- YIrGa4 (space group Cmcm): DFT-r2SCAN plasma frequency 4.66 eV, rms Fermi velocity 7.41 ×10⁵ m/s, resistivity times mean free path 17.8 ×10⁻¹⁶ Ω m², lowest plasma frequency 3.43 eV, highest plasma frequency 5.82 eV, resistivity times mean free path along best axis 11.2 ×10⁻¹⁶ Ω m²
- Cu2GeS3 (space group Cmc21): DFT-HSE06 mean electron mass 0.20 electron masses
- Cs3Na2AgF9 (space group P-3m1): DFT-r2SCAN mean Bader basin volume (Cs) 32.4 Å³, mean Bader basin volume (Na) 8.3 Å³, mean Bader basin volume (Ag) 11.2 Å³, mean Bader basin volume (F) 15.7 Å³
- MnIrPtAu (space group Pmmm): DFT-HSE06 (remark: not the ground state; without LO-TO splitting) top optical phonon 210 cm⁻¹
- ZrCo2Si2 (space group I4/mmm): DFT-r2SCAN mean Bader basin volume (Zr) 13.4 Å³, mean Bader basin volume (Co) 12.9 Å³, mean Bader basin volume (Si) 13.6 Å³
- CaYAgTe2S (space group Cmcm): r2SCAN+rVV10 mean electron mass 0.60 electron masses
- PtNi2Si (space group I4/mcm): SCAN computed band gap 0.00 eV
- MoMnAs2 (space group Pmn21): DFT-r2SCAN (remark: metallic, and in good metals electrons carry most of the heat) bulk over shear modulus 1.46, longitudinal sound speed 5.42 km/s, transverse sound speed 3.24 km/s, mean sound speed 3.59 km/s, Debye temperature 423 K, minimum lattice thermal conductivity 1.0 W/(m K)
- Sc6SnP2S3 (space group C2/m), 119Sn Mössbauer spectrum: DFT-r2SCAN isomer shift against CaSnO3 or SnO2 (Sn) 2.02 mm/s, quadrupole splitting (Sn) -0.92 mm/s, field gradient Vzz (Sn) 10.8 ×10²¹ V/m², field gradient's asymmetry (Sn) 0.34
- C11H18Cl3N3O3 (space group Pc): r2SCAN+rVV10 shifted to the HSE06 gap onset of direct absorption at 1 per μm 5.80 eV, computed onset above band gap 0.05 eV, onset of direct absorption at 10 per μm 6.04 eV, direct absorption at 589 nm 0.00 per μm, efficiency of an ideal solar cell 0.5 μm thick by direct absorption 0.0 %
- Hf2ZrGeO8 (space group I-42m): DFT-r2SCAN density 8.26 g/cm³, energy above competing phases 11 meV/atom, cohesive energy 7.04 eV/atom
- CaYPdGa (space group F-43m): DFT-r2SCAN absorption of a small sphere in water (400 to 700 nm) 21 μm²/μm³, absorption of a small sphere in water (700 to 1350 nm) 14 μm²/μm³
- Ga2MoWO8F2 (space group P-4m2): DFT-r2SCAN computed band gap 3.63 eV
- Mo7Ir (space group Pm-3): DFT-HSE06 (remark: doubtful: it includes the strain energy of another functional's geometry) energy of formation 0.03 eV per atom
- BaY2Zn6 (space group P6/mmm): DFT-r2SCAN plasma frequency 4.13 eV, rms Fermi velocity 4.94 ×10⁵ m/s, resistivity times mean free path 15.5 ×10⁻¹⁶ Ω m², lowest plasma frequency 3.86 eV, highest plasma frequency 4.62 eV, resistivity times mean free path along best axis 11.2 ×10⁻¹⁶ Ω m²
- RbScSiO4 (space group P21/m): DFT-r2SCAN electrons per atom (filled shells, O 2p) 5.1, band centre from the valence band top (filled shells, O 2p) -2.13 eV